Calculated properties

Cl₂F₄IrRb₂ in C2/m, No. 12 / DFT (r2SCAN) / energy above hull: 32 meV/atom / cohesive energy: 3.71 eV/atom / density: 4.49 g/cm³ / formation energy with spin-orbit coupling: -2.092 eV/atom
RuSe₂ (ruthenium diselenide) in Pa3̄, No. 205 / DFT (r2SCAN) / energy above hull: 0.0 meV/atom / cohesive energy: 4.31 eV/atom / density: 8.08 g/cm³; vs experiment: cohesive energy 4.59 eV per atom (heats of formation), density 8.25 g/cm³ (pyrite)
CrCsGdS₃ in Cmcm, No. 63 / r2SCAN+rVV10 / energy above hull: 64 meV/atom / cohesive energy: 4.68 eV/atom / density: 4.43 g/cm³
Na2As2Se5 in C2/m / r2SCAN+rVV10 / energy above hull: 106 meV/atom / cohesive energy: 2.90 eV/atom / density: 4.17 g/cm³
As₂O₇Rb₄ in C2, No. 5 / DFT (r2SCAN) / energy above hull: 0.0 meV/atom / cohesive energy: 4.01 eV/atom / density: 4.05 g/cm³
Cd₂MgNpO₆ in P2₁/c, No. 14 / r2SCAN+U / energy above hull: 0.0 meV/atom / density: 7.85 g/cm³
Ba6BiSb2I3 in C2/m / r2SCAN+rVV10 / energy above hull: 0.0 meV/atom / cohesive energy: 3.79 eV/atom / density: 5.04 g/cm³ / formation energy with spin-orbit coupling: -1.632 eV/atom
Li₂PuS₄Y in P2/m, No. 10 / DFT (r2SCAN) / energy above hull: 10 meV/atom / cohesive energy: 4.80 eV/atom / density: 4.70 g/cm³ / formation energy with spin-orbit coupling: -2.003 eV/atom